Computed values

compound  symmetry  theory  result
Sr2Cu4GeAs3  P-4m2  r²SCAN  real part of the dielectric function at 633 nm 1.9; ε″(633 nm) 5.1
Mn3O2(BO3)  P2/m  r²SCAN+U  C46 2.1 GPa